DFT results

C3H3N7S3 (P-1)
functional: rev-vdW-DF2
unit-cell volume (32 atoms): 431.2 Å³

hexagonal C4GeTa5 (#187)
functional: r2SCAN
unit cell volume: 122.7 Å³
number of formula units Z: 1

cubic Cl6CrCs2Na (#225)
functional: HSE06
unit-cell volume (40 atoms): 1124 Å³

double perovskite Ba2CaO6Te
functional: r2SCAN
volume of the unit cell: 593.2 Å³
number of atoms in the cell: 40